| compound | symmetry | system | theory | MLIP ordering energy (MLIP-relaxed cells, no DFT relaxation) [meV/atom] |
|---|---|---|---|---|
| Mg2PdPt | I4/mmm | pair: Pd Pt | a learned potential, in random cells that it relaxed and DFT didn't | 11 |
| monoclinic Sr4Y4Mn2Fe3Zr3O24 | Cc, no. 9 | pair: Fe Mn | a learned potential, in random cells that it relaxed and DFT didn't | 0.0 |